Calculated properties

Crystal  Symmetry  Method  Remark  Result
tetragonal W₂SO₅  P4mm  r²SCAN+rVV10  doubtful: it relaxed to a cell whose proportions differ from the given one's by over 8%  volume of the unit cell (Z = 1) 139.4 Å³
monoclinic CdZn₂Ga₄Ge₃N₁₀  P2₁  HSE  -  cell volume 467.6 Å³; number of formula units Z 2
YbLu2O4  Cmcm  r²SCAN  -  volume of the unit cell 370.4 Å³; number of atoms in the cell 28
Y4BiSb3  P63/mmc  r²SCAN  -  unit cell volume (16 atoms) 488.5 Å³
tetragonal Sr₂ZrTiO₆  P4/mmm  PET-MAD-S 1.6 (machine-learned potential)  -  unit cell volume 131.3 Å³; number of formula units Z 1
monoclinic In₂Ga₂AsP₃  Pm  HSE  -  unit cell volume 188.6 Å³; number of atoms in the cell 8
triclinic CuPbGeAs₃  P1  MACE-MPA-0 (machine-learned potential)  -  unit cell volume 303.0 Å³; number of formula units Z 2
monoclinic Cs₄Rb₂OTe₂  C2/m  r²SCAN+D3(BJ)-ATM  -  cell volume (Z = 2) 723.6 Å³
rhombohedral SnSb₂Te₄  R3̄m  rVV10  -  volume of the unit cell (hexagonal axes, 21 atoms) 715.5 Å³
Mg2HgGe  Fm-3m  PET-MAD-S 1.6 (machine-learned potential)  -  unit cell volume (16 atoms) 313.8 Å³
tetragonal PbGeO₂  P4/nmm  rev-vdW-DF2  -  volume of the conventional unit cell 141.0 Å³; number of formula units Z 2; volume per atom 17.63 Å³
tetragonal SrCu₂O₂  I4₁/amd  r²SCAN  -  cell volume V 293.1 Å³; number of atoms in the cell 20
monoclinic Rb₂HOBr  P2₁/m  r²SCAN  -  volume of the conventional unit cell (Z = 2) 264.0 Å³
monoclinic KBeSbF₆  P2₁  r²SCAN  -  unit cell volume (Z = 2) 285.3 Å³; volume per atom 15.85 Å³
rhombohedral MgZn₄O₅  R3m  GGA-PBEsol  -  cell volume (hexagonal axes) 354.4 Å³; number of formula units Z 3
cubic calcium metagermanate perovskite  -  SCAN  -  unit cell volume 52.07 Å³; number of atoms in the cell 5